Calculated properties

Calculations on BaCa(OH)₂Cl₂ (P3m1) with r2SCAN yield a volume of the conventional unit cell of 150.3 Å³ and a number of formula units Z of 1.
With PBE, we obtain for Pt₂In₅ (Cmcm) a cell volume of 653.2 Å³ and a number of atoms in the cell of 28.